Simulation summary

Calculations on PbZnCdMgS$_{4}$ (I$\bar{4}$, tetragonal) with PET-OMAD-S (machine-learned potential) yield a volume per atom of 24.6 Å3/atom.
Calculations on sodium thallium calcium oxide (Na$_{3}$Tl$_{2}$CaO$_{6}$) (C2/m, monoclinic) with DFT-r2SCAN yield a volume per atom of 13.5 Å3/atom.